First-principles data

We ran r2SCAN with HSE06 band edges on Y on Ca's site in cubic perovskite CsCaF3 in Pm-3m (remark: further charges may be stable) and found that its number of unpaired electrons per defect of charge +1 is 0.00 and its number of unpaired electrons per defect of charge 0 is 1.
When rhombohedral InAuAgSr in R3m is calculated with r²SCAN, the shear modulus is 22.0 GPa, the Young's modulus (Y) is 57.0 GPa, the transverse contraction ratio is 0.30, the calculated density is 8.17 g/cm³, the bulk modulus of elasticity is 40.6 GPa and the universal elastic anisotropy index is 1.0.
We ran r²SCAN on tetragonal BiPd2Ti in P4/mmm and found that its 3d orbital population per Ti atom (occupied states) is 2.7, its occupied Ti 3d band center relative to the Fermi level is -2.49 eV, its 4d orbital population per Pd atom (occupied states) is 9.3, its occupied Pd 4d band center relative to the Fermi level is -3.67 eV, its 6s orbital population per Bi atom (occupied states) is 1.9 and its occupied Bi 6s band center relative to the Fermi level is -11.00 eV.
When glassy Sn–In–Si–Ga–O (19.6 at.% Sn, 7 at.% In, 5.3 at.% Si, 3.2 at.% Ga and 65 at.% O) is calculated with r2SCAN+rVV10 (remark: a learned potential made the glass; this method failed its lab check; its conductivities tend to be low), the kAF (T = 300 K) is 0.739 W m-1 K-1 and the 300 K thermal diffusivity is 0.309 mm²/s.
We ran rVV10 on fcc Rn and found that its electron effective mass is 0.26 mₑ.
We ran r²SCAN on orthorhombic VSc2CoN4 in Cmcm and found that its volume is 10.2 A^3/atom.
We ran DD-RSH-CAM on indium replacing cadmium in monoclinic GaCdCuS3 in Cm and found that its donor level (+/0) above Ev is 1.98 eV and its donor level (+/0) below Ec is 0.02 eV.
We ran HSE06 on Sr on Ag's site in Ag2BiSbSe4 in Imma (site 4a at 0 0 0) (remark: further charges may be stable) and found that its donor level (+/0) above Ev is 0.66 eV and its donor level (+/0) below Ec is 0.00 eV.
When electrons in the conduction band of tetragonal AlGaAg2Se4 in I-4 is calculated with HSE06 with spin–orbit coupling, the maximum S²σ/τ at 300 K is 1.5 ×10¹⁰ W/(m K² s), the maximum S²σ/τ at 600 K is 4.2 ×10¹⁰ W/(m K² s) and the maximum S²σ/τ at 900 K is 7.5 ×10¹⁰ W/(m K² s).
When glassy Zr–Al–Hf–O–N (18.4 at.% Zr, 11.9 at.% Al, 8 at.% Hf, 43.8 at.% O and 17.9 at.% N) is calculated with r²SCAN (remark: a learned potential made the glass), the ε(0) is 22.1.
When glassy Sn–Ge–Ga–O (24.2 at.% Sn, 5.1 at.% Ge, 4.8 at.% Ga and 65.9 at.% O) is calculated with r²SCAN (remark: a learned potential made the glass), the ε(0) is 15.460.
We ran HSE06 on carbon replacing oxygen paired with calcium replacing zirconium in m-ZrO2 (remark: the host may rearrange around C_O–Ca_Zr(+2); the host may rearrange around C_O(+4)) and found that its pairing energy (C_O•••• + Ca_Zr′′ ⇌ (C_O–Ca_Zr)••, > 0 is attractive) is 2.38 eV.
When Sc2TiInC in P4/mmm is calculated with r²SCAN, the reflectivity at 450 nm is 53 %, the reflectivity at 550 nm is 53 %, the reflectivity at 633 nm is 49 % and the reflectivity at 650 nm is 49 %.
We ran r²SCAN on the rhombohedral BaAl2O7B2 (0001) surface in R32 (different surface termination) (remark: may be polar) and found that its γ_surf is 2.22 J m-2.
When trigonal NpBaNaBr6 in P-31c is calculated with r2SCAN+rVV10, the Np–Br nearest-neighbor distance is 2.90 Å, the Na–Br nearest-neighbor distance is 2.92 Å and the Ba–Br nearest-neighbor distance is 3.21 Å.
We ran r2SCAN+rVV10 on rhombohedral Y8GeAs3Te3 in R-3m and found that its partial DOS of Y 4d states at EF per eV and Y atom is 0.67, its partial DOS of Ge 4s states at EF per eV and Ge atom is 0.004, its partial DOS of Ge 4p states at EF per eV and Ge atom is 0.039, its partial DOS of As 4s states at EF per eV and As atom is 0.003, its partial DOS of As 4p states at EF per eV and As atom is 0.062 and its partial DOS of Te 5s states at EF per eV and Te atom is 0.003.